First-principles data

Mg2BiCl [R3m]
functional: MACE-MPA-0 (machine-learned potential)
volume of the unit cell (hexagonal axes): 336.1 Å³
number of formula units Z: 3